Crystal & Symmetry & System & Functional & Remark & Result & experiment \\
\hline
C$_{18}$H$_{18}$INOS & No. 2 & - & r²SCAN+rVV10 & - & first-neighbor distance r(C–H) 1.08 angstrom; first-neighbor distance r(C–O) 1.34 angstrom; first-neighbor distance r(C–N) 1.35 angstrom; d$_{NN}$(C–C) 1.36 angstrom; first-neighbor distance r(C–S) 1.73 angstrom; first-neighbor distance r(H–I) 2.94 angstrom & - \\
YOF(0001) grown on P(010) & - & - & r²SCAN+rVV10 with HSE06 band edges & - & band offset VBM(YOF) − VBM(P) -2.92 eV; band offset CBM(YOF) − CBM(P) 3.35 eV & - \\
zircon-type praseodymium orthovanadate & - & temp. 600 K & r²SCAN & - & median heat-carrier MFP 21 nm; median group velocity v$_g$ of the heat carriers 3.5 km/s; median phonon lifetime (heat-carrying modes) 5.3 ps & - \\
CsOH·2H2O & Pca21 & Ca on Cs's site, site 4a at 0.15 0.4 0.39, in the growth that favours it most & r²SCAN with HSE06 band edges & further charges may be stable & formation energy in the +1 charge state with the Fermi level at the valence band maximum -1.79 eV; formation energy in the 0 charge state with the Fermi level at the valence band maximum 3.13 eV; formation energy in the -1 charge state with the Fermi level at the valence band maximum 10.14 eV & - \\
Cu2 F6 Ga1 & No. 58 & - & r²SCAN & - & one-dimensional rms displacement of Cu atoms at 298 K 0.114 angstrom; one-dimensional rms displacement of Ga atoms at 298 K 0.099 angstrom; one-dimensional rms displacement of F atoms at 298 K 0.132 angstrom & - \\
amorphous Al82Ti13Ta5 oxide & - & - & r²SCAN+rVV10 & a learned potential made the glass & harmonic c$_V$ at 500 K 0.865 J/g·K; harmonic c$_V$ at 600 K 0.909 J/g·K & - \\
cubic CsPbBr$_3$(110) on top of CuGaS$_2$(101) & - & - & r²SCAN+rVV10 & - & work of separation 0.501 J/m²; smallest cross-interface atomic separation 2.42 angstrom; interface dipole potential step ΔV -0.752 eV & - \\
olivine-type Mg$_2$SiS$_4$ & - & Ni on the Mg site ($\mathrm{Ni_{Mg}}$), at (0, 0, 0), Wyckoff 4a & r²SCAN with HSE06 band edges & - & no. of unpaired e⁻ (charge +2) 0.00; no. of unpaired e⁻ (charge +1) 1; no. of unpaired e⁻ (charge 0) 2; no. of unpaired e⁻ (charge -1) 1; no. of unpaired e⁻ (charge -2) 0.00 & - \\
Cu2 P2 Th1 & No. 164 & - & MACE-MPA-0 (machine-learned potential) & - & formation enthalpy -0.8 eV per atom & - \\
Ba2 O6 Pu1 Ru1 & No. 225 & - & r²SCAN & - & N(E$_F$) including spin-orbit coupling 0.17 per eV per atom & - \\
(310)-oriented Sc1 Si2 Zr2 surface & No. 127 & - & r²SCAN+rVV10 & - & electron work function 3.8 eV & - \\
Ir1 P1 S1 & No. 198 & +2.4% [001] uniaxial strain & HSE & - & ρ 9.298 g/cm3; mean nearest-neighbor separation 2.227 angstrom; distance from phosphorus to the closest atom in its first coordination shell 2.171 angstrom; largest P–ligand distance in the first coordination shell 2.369 angstrom; avg. transverse strain ε$_T$ -0.323 % & unstrained Ir1 P1 S1 (pyrite type): density = 9.4 g/cm³ (298 K, X-ray density) \\
Co2 Cu4 Pt1 & No. 44 & - & HSE & doubtful: it includes the strain energy of another functional's geometry & formation enthalpy 0.0 eV per atom & - \\
breyite (calcium metasilicate) & No. 2 & Cl on the O site ($\mathrm{Cl_{O}}$), on the 2i (0.41, 0.38, 0.41) site & r²SCAN with HSE06 band edges & - & PL band width W(300 K) for hole capture by the -1 state 0.82 eV & - \\
O7 Sb2 Ta1 Y1 & No. 20 & - & r²SCAN & - & ρ 6.76 g/cm3; E$_{compound}$ − E$_{competing}$ phases 133 meV atom⁻¹; cohesive energy 5.82 eV per atom & - \\
O7 Ra3 Zr2 & No. 139 & - & r²SCAN & no self-trapped carrier was found & self-trapping energy of the electron polaron 0.00 eV & - \\